[r²SCAN] PdCr2Te4 (C2/m) (remark: not the ground state): total magnetic moment per formula unit = 6.18 μB
[TM] Sr2Fe2OS2F2 (I4/mmm) (remark: other calculations of this phase find no net moment): magnetic moment = 7.57 μB per formula unit
[r²SCAN+rVV10] Na2Ba2O3 (R-3m): net moment = 0.00 μB/formula unit
[r²SCAN+rVV10] LaAuO (P2_13): total magnetic moment per formula unit = 0.00 μB
[r²SCAN] Ba3PtGa3 (C2/m): net moment = 0.00 μB/formula unit
[r²SCAN] Ti3O4 (I4/mmm): net moment = 0.00 μB/formula unit
[r²SCAN] Li5BiO5 (P-1): net magnetic moment = 0.00 μB/formula unit
[r²SCAN] alpha-Bi2Sn2O7 (Cc): magnetic moment = 0.00 μB per formula unit
[r²SCAN] PuRe2SiC (Cmcm): net moment = 0.00 μB/formula unit
[AM05] Heusler Co2MnGa: net magnetic moment = 4.08 μB per formula unit
[r²SCAN+U] CuCoF4 (Cmmm): magnetic moment = 2.00 μB per formula unit
[r²SCAN] Cr4B3N (Cmcm): net magnetic moment = 1.69 μB per formula unit
[r²SCAN] KOsF6 (R-3) (remark: other calculations of this phase find no net moment): magnetic moment = 3.00 μB per formula unit
[r²SCAN] Li7NbO6 (P1): magnetic moment = 0.00 μB per formula unit
[r²SCAN+rVV10] VSbS3 (Pnma): magnetic moment = 2.0 μB per formula unit
[r²SCAN] Mn3FeC (Pm-3m) (remark: the magnetic order is undecided): total magnetic moment = 0.00 μB/formula unit
[r²SCAN] L10 CuAu (P4/mmm): total magnetic moment = 0.00 μB/formula unit
[r²SCAN] Ti3V2Si3 (P6_3/mcm): net moment = 0.00 μB/formula unit
[r²SCAN+rVV10] Pb2Hg3CrO8 (P2_1/c): magnetic moment = 0.00 μB/formula unit
[r²SCAN+rVV10] SrTi2B2O7 (R32) (remark: another spin order may be lower): total spin moment per formula unit = 2.00 μB
[r²SCAN] NiCo2Te4 (C2/m): total magnetic moment = 0.00 μB per formula unit
[r²SCAN] Ti4N5 (I4/m): net magnetic moment = 0.00 μB per formula unit
[SCAN+rVV10] Sc2Ni9Ga (P4/mmm) (remark: another spin order may be lower): magnetic moment per formula unit = 2.21 μB
[r²SCAN+rVV10] IrBe2Al (Fm-3m): net moment = 0.00 μB/formula unit